DFT results

calcium fluoroberyllate (CaBeF<sub>4</sub>) [I4<sub>1</sub>/a] by PET-OMat-S (machine-learned potential) -> conventional cell volume (24 atoms) 271.4 Å³
RbCeAuSe<sub>3</sub> [Cmcm] by r²SCAN+rVV10 -> conventional cell volume (Z = 4) 677.0 Å³, volume per atom 28.21 Å³
MgIn<sub>2</sub>SnN<sub>4</sub> [Pmn2<sub>1</sub>] by r2SCAN meta-GGA -> conventional cell volume (Z = 2) 236.0 Å³
HfZrS<sub>3</sub>O [Amm2] by DFT (PBE) -> conventional cell volume 237.1 Å³, number of atoms in the cell 12
CaYMn<sub>2</sub>O<sub>6</sub> [Pmn2<sub>1</sub>] by r²SCAN+U -> conventional cell volume (20 atoms) 216.0 Å³, volume per atom 10.80 Å³
Ag<sub>2</sub>InGaS<sub>4</sub> [I-4] by PET-OMAD-S (machine-learned potential) -> conventional cell volume (16 atoms) 358.3 Å³
HfZr<sub>2</sub>N<sub>4</sub> [Fd-3m] by r2SCAN meta-GGA -> conventional cell volume (Z = 8) 755.4 Å³
Nb<sub>3</sub>S<sub>5</sub> [P4<sub>2</sub>/n] by r2SCAN meta-GGA -> conventional cell volume (32 atoms) 604.8 Å³